{"compound": "hexagonal Ni6Zn2Al", "space_group": "No. 189", "method": "r2SCAN", "average Ni Bader charge [e]": -0.40, "average Zn Bader charge [e]": 0.22, "average Al Bader charge [e]": 1.95}
{"compound": "monoclinic Na2NiPuO6", "space_group": "No. 14", "method": "r2SCAN+U", "average Na Bader charge [e]": 0.89, "average Ni Bader charge [e]": 1.51, "average Pu Bader charge [e]": 2.72, "average O Bader charge [e]": -1.00}
{"compound": "tetragonal BaFeSi4O10", "space_group": "No. 129", "method": "r2SCAN+U", "average Ba Bader charge [e]": 1.71, "average Fe Bader charge [e]": 1.47, "average Si Bader charge [e]": 3.35, "average O Bader charge [e]": -1.66}
{"compound": "RaInIO6", "space_group": "P312", "method": "r2SCAN", "average Ra Bader charge [e]": 1.75, "average In Bader charge [e]": 1.99, "average I Bader charge [e]": 3.61, "average O Bader charge [e]": -1.23}